compound; symmetry; method; principal EFG component V_zz at the Mg site [×10²¹ V/m²]; asymmetry parameter of the electric field gradient at Mg; Mg quadrupolar coupling constant C_Q (absolute value) [MHz]; highest-frequency Mg NQR line [MHz]; principal EFG component V_zz at the Co site [×10²¹ V/m²]; asymmetry parameter of the electric field gradient at Co
Sc5Mg2Co2; Cmce, no. 64; DFT (r2SCAN); -0.89; 0.12; 4.30; 1.28; 3.82; 0.11